intermetallic La6Cu2Zn (space group Immm) was studied in DFT (r2SCAN), where its La 5d contribution to N(E_F) in states per eV per La atom equals 1.27, its La 4f contribution to N(E_F) in states per eV per La atom equals 0.13, its Cu 3d contribution to N(E_F) in states per eV per Cu atom equals 0.099 and its Zn 3d contribution to N(E_F) in states per eV per Zn atom equals 0.017.
Within hybrid DFT (HSE06), a complex of antimony at a substitutional site and tin at a substitutional site in germanium-I (remark: shallow levels aren't counted) is found to have an only thermodynamically stable charge state of 1 e.
Within HSE06+SOC, valence-band holes in barium magnesium hydride (Ba2Mg3H10) (space group C2/m) is found to have a S at carrier concentration 1e+18 cm⁻³ and T = 300 K of 657 uV/K, a S at carrier concentration 1e+19 cm⁻³ and T = 300 K of 459 uV/K, a S at carrier concentration 1e+20 cm⁻³ and T = 300 K of 264 uV/K and a S at carrier concentration 1e+21 cm⁻³ and T = 300 K of 87 uV/K.
Within r2SCAN+rVV10, francium rubidium yttrium bromide (Fr2RbYBr6) (space group Fm-3m) is found to have an Y–Br nearest-neighbor distance of 2.77 angstrom, a Rb–Br nearest-neighbor distance of 3.18 angstrom and a Fr–Br nearest-neighbor distance of 4.21 angstrom.
Within hybrid DFT (HSE06), MgZn3Se3Te (space group P3m1) (-0.5% biaxial strain in the (11-20) plane) is found to have an ε_⊥ (normal to the (11-20) plane) of 0.427 %.
Within hybrid DFT (HSE06), wurtz-stannite MgCu2SiSe4 ([010]–[100] shear strain: +6.75%) is found to have a computed smallest direct gap of 2.045 eV.
Within DD-RSH-CAM, sulfur on the fluorine site in SbO2F (space group Cc) (remark: further charges may be stable) is found to have a (+/3+) defect level above the top of the valence band of 2.56 eV, a (+/3+) defect level below the bottom of the conduction band of 2.38 eV, a (0/+) defect level above the top of the valence band of 3.70 eV, an acceptor ionization energy (-/0) of 3.88 eV and a (-/0) defect level below the bottom of the conduction band of 1.06 eV.
NiInF6 (space group P-1) was studied in r2SCAN+U, where its elastic modulus c44 equals 60.2 GPa, its elastic modulus c55 equals 47.4 GPa, its elastic modulus c66 equals 39.7 GPa, its elastic modulus c14 equals -24.1 GPa, its elastic modulus c15 equals 10.0 GPa and its elastic modulus c16 equals 3.7 GPa.
Within r2SCAN+DMFT at 600 K with a fixed double counting, paramagnetic, Zr6MnRu3Al2O2 (space group R-3m) (double counting: fixed, bands: r2scan, kelvin: 600) is found to have a DMFT bandgap E_g in the PM phase of 0.0 eV, a long-time μ_loc (DMFT) of 1.33 μB and an instantaneous local moment (DFT+DMFT) of 2.45 μB.
C12H10ClNO2Ru (space group P-1) was studied in r2SCAN+rVV10, where its formation enthalpy equals -0.19 eV/atom.
Within DFT (r2SCAN), cerium cadmium aluminum sulfide (Ce3CdAlS7) (space group P6_3) is found to have an E_above_hull of 20 meV atom⁻¹, a cohesive energy per atom of 5.01 eV/atom and a theoretical density of 4.71 g/cc.
Within DFT (r2SCAN), antimony on the zinc site in wurtzite-derived zinc silicon nitride (1-in-8 replacement) (remark: doubtful) is found to have a computed largest gap near E_F of 1.023 eV.
P-3m1 CaCd2P2(0001) on Cmc21 Ag5SbS4(110) was studied in r2SCAN+rVV10, where its interfacial work of separation equals 0.50 J/m2, its smallest cross-interface atomic separation equals 2.51 angstrom and its interface dipole potential equals -0.55 eV.
Within DFT (r2SCAN), the (0001) BaCa2MgSi2O8 surface (space group P-3) (top layer a half layer of BaO2, then Si) is found to have a vertical relaxation of surface barium (negative towards the centre of the slab) of 0.05 angstrom and a vertical relaxation of surface oxygen (negative towards the centre of the slab) of -0.07 angstrom.
Ca5Sb3F (space group I4/mcm) (T = 600 K) was studied in r2SCAN+rVV10, where its single-grain lattice thermal conductivity κ_l (a axis, 100 nm grain) equals 0.64 W m⁻¹ K⁻¹, its phonon thermal conductivity in the b direction inside one 100 nm grain equals 0.64 W m⁻¹ K⁻¹ and its lattice thermal conductivity κ_L of an individual 100 nm crystallite along the c axis equals 0.71 W m⁻¹ K⁻¹.
A free-standing 2D crystal of indium gallium telluride (In3GaTe4) was studied in DFT-PBEsol (remark: doubtful), where its electron affinity equals 4.04 eV.